First-principles data

| Compound | Symmetry | Theory | Result |
|---|---|---|---|
| LaGeB | I4₁md, #109 | r2SCAN | volume of the conventional unit cell (12 atoms) 224.2 Å³ |
| BaSc₂NbO₆ | R32, #155 | PBE | cell volume (hexagonal axes, Z = 3) 414.1 Å³ |
| In3AlSb4 | Pmm2 | PET-OMAD-S+D3(BJ) (machine-learned potential) | cell volume V 255.5 Å³; number of formula units Z 1 |
| MgGeN₂ | P3m1, #156 | PBEsol | unit cell volume (Z = 1) 47.88 Å³ |